Computed values

hexagonal Hf$_{2}$MoC$_{3}$ in P6$_{3}$/mmc | DFT-r2SCAN | cell volume V: 139.2 Å³ | number of formula units Z: 2